Computed values

- BGaAl<sub>3</sub>As<sub>5</sub> (#44): optB86b-vdW calculated lowest direct bandgap 0.776 eV
- Zn<sub>3</sub>MnSe<sub>4</sub> (#121): r2SCAN ΔE<sub>hull</sub> 12 meV per atom, cohesive energy 3.08 eV atom⁻¹, mass per unit volume 5.04 g/cm3